Simulation summary

r2SCAN+SOC run on VZn2Al [P4/mmm] finished: unit cell volume (4 atoms) = 54.88 Å³, volume per atom = 13.72 Å³
DFT-PBEsol run on ordered BeSi0.5Ge0.5As2 [I-4] finished: volume of the conventional unit cell = 307.6 Å³, number of atoms in the cell = 16
DFT-PBEsol run on Sr2NbN3 [C2/c] finished: cell volume V = 831.1 Å³, number of formula units Z = 8
MACE-MPA-0 (machine-learned potential) run on CuPt-type AlInP2 finished: unit cell volume (hexagonal axes) = 282.6 Å³, number of formula units Z = 3
DFT-r2SCAN run on PtAg3 [C2/m] finished: volume of the unit cell (Z = 2) = 133.0 Å³, volume per atom = 16.62 Å³
r2SCAN+U run on Mo4O11F [Pc] finished: cell volume = 432.3 Å³, number of atoms in the cell = 32
SevenNet-0 (machine-learned potential) run on cementite-type Pd3P finished: volume of the conventional unit cell = 238.7 Å³, number of atoms in the cell = 16
DFT-r2SCAN run on TaTiMg6Li3O12 [F222] finished: volume of the conventional unit cell = 882.3 Å³, number of atoms in the cell = 92
r2SCAN+rVV10 run on TlGeI2Cl [Cmc2_1] finished: unit-cell volume (20 atoms) = 675.4 Å³
PET-OMat-S+D3(BJ) (machine-learned potential) run on CuAuCs2Te2 [C2/m] finished: unit cell volume (12 atoms) = 498.9 Å³
DFT-PBEsol run on Ca2NI [R-3m] finished: unit cell volume (hexagonal axes, Z = 3) = 264.2 Å³
DFT-PBE run on Cs6PtTe2 [Immm] finished: cell volume (18 atoms) = 1005 Å³
PET-OMAD-S (machine-learned potential) run on Ga5InBSb7 [R3m] finished: volume of the unit cell (hexagonal axes) = 1163 Å³, number of formula units Z = 3, volume per atom = 27.69 Å³
r2SCAN+rVV10 run on Y8Ge3SbTe4 [R-3m] finished: unit cell volume (hexagonal axes, 48 atoms) = 1341 Å³, volume per atom = 27.94 Å³
r2SCAN+rVV10 run on Tb2LaSe4 [I-42d] finished: cell volume V (28 atoms) = 683.5 Å³
DFT-r2SCAN run on CsGaH3 [C2/m] finished: unit cell volume = 396.4 Å³, number of atoms in the cell = 20